{"compound": "Pd8CuZn2", "space_group": "C2/m", "method": "r²SCAN", "ε″ (interband, 0.5 eV)": 89, "ε″ (interband, 0.75 eV)": 67, "ε″ (interband, 1 eV)": 51, "ε″ (interband, 1.25 eV)": 35, "ε″ (interband, 1.5 eV)": 27, "ε″ (interband, 2 eV)": 19}
{"compound": "Bi3Sn2Au3", "space_group": "Cmcm, #63", "method": "r²SCAN+rVV10", "ε″ (interband, 3 eV)": 13, "ε″ (interband, 5 eV)": 5.0}
{"compound": "Ga5Ir6Sc", "space_group": "Immm, #71", "method": "r²SCAN", "ε″ (interband, 3 eV)": 15, "ε″ (interband, 5 eV)": 10}
{"compound": "α-Pd3Mg", "space_group": "I4/mmm, #139", "method": "r²SCAN", "ε″ (interband, 3 eV)": 10, "ε″ (interband, 5 eV)": 4.8}
{"compound": "Sn4Au", "space_group": "I41/a, #88", "method": "r²SCAN", "ε″ (interband, 0.5 eV)": 120, "ε″ (interband, 0.75 eV)": 98, "ε″ (interband, 1 eV)": 88, "ε″ (interband, 1.25 eV)": 54, "ε″ (interband, 1.5 eV)": 42, "ε″ (interband, 2 eV)": 25}
{"compound": "Pd7La3Si4", "space_group": "C2/m, #12", "method": "r²SCAN", "ε″ (interband, 3 eV)": 12, "ε″ (interband, 5 eV)": 7.2}
{"compound": "RuMnCaO6", "space_group": "P312, #149", "method": "r²SCAN+U", "ε″ (interband, 0.5 eV)": 13, "ε″ (interband, 0.75 eV)": 5.2, "ε″ (interband, 1 eV)": 0.29, "ε″ (interband, 1.25 eV)": 0.03, "ε″ (interband, 1.5 eV)": 2.2, "ε″ (interband, 2 eV)": 6.4}
{"compound": "GaYb", "space_group": "Pm-3m, #221", "method": "r²SCAN", "ε″ (interband, 3 eV)": 18, "ε″ (interband, 5 eV)": 4.1}